Computed values

| Formula | Method | Remark | Electronic dielectric constant | Static dielectric constant |
|---|---|---|---|---|
| amorphous 66.3ZrO2-14.3La2O3-19.4HfO2 (mol%) | r²SCAN+rVV10 | a learned potential made the glass | 4.50 | 25.1 |
| amorphous 72.9Nb2O5-14Ga2O3-13.1SiO2 (mol%) | r²SCAN+rVV10 | a learned potential made the glass | 4.17 | 20.8 |
| a-Si0.83B0.17O0.589N0.884 | r²SCAN+rVV10 | a learned potential made the glass; the cells have voids | 3.23 | 6.16 |
| amorphous Sn67Zn26W7 oxide | r²SCAN+rVV10 | a learned potential made the glass | 4.21 | 13.8 |
| amorphous 33.3La2O3-53.3ZrO2-13.3HfO2 (mol%) | r²SCAN+rVV10 | a learned potential made the glass | 4.41 | 24.9 |
| amorphous 86TiO2-7.5Nb2O5-6.5PbO (mol%) | r²SCAN+rVV10 | a learned potential made the glass | 5.57 | 33.3 |
| amorphous Al79Nb21 oxide | r²SCAN+rVV10 | a learned potential made the glass | 3.43 | 11.8 |
| amorphous 19Ga2O3-35.7SnO2-25ZnO-20.2ZrO2 (mol%) | r²SCAN+rVV10 | a learned potential made the glass | 4.07 | 14.0 |